{"formula": "AgSiP", "sg": "R3m, #160", "xc": "r2SCAN", "rate of change of the band gap with pressure [meV/GPa]": -2.2, "calculated V(dE_g/dV) [eV]": 0.16, "calculated dE_g^dir/d ln V [eV]": 2.10, "bulk modulus (K) [GPa]": 70.0}
{"formula": "C₄H₈AgNO₄S₂", "sg": "P2₁/c, #14", "xc": "r2SCAN+rVV10", "rate of change of the band gap with pressure [meV/GPa]": -218, "calculated V(dE_g/dV) [eV]": 3.98, "calculated dE_g^dir/d ln V [eV]": 3.78, "bulk modulus (K) [GPa]": 18.2}